Ca2Mn(PO4)2·2H2O in P-1, at 600 K
functional: r²SCAN+U
κL along a: 2.3 W/(m K)
κL,b: 2.0 W/(m K)
lattice thermal conductivity along the c axis: 1.9 W/(m K)

FeMgO₁₄P₄V in P1, T/K = 600
functional: r²SCAN+U
phononic part of the thermal conductivity: 1.8 W/(m K)
isotopically pure lattice thermal conductivity: 1.8 W/(m K)
phonon thermal conductivity for a grain size of 100 nm: 1.6 W/(m K)
lattice thermal diffusivity (D_lat): 0.63 mm²/s
CV per unit volume: 2.86 MJ/(m³ K)
heat-capacity-weighted mean anharmonic linewidth relative to frequency (%): 4.6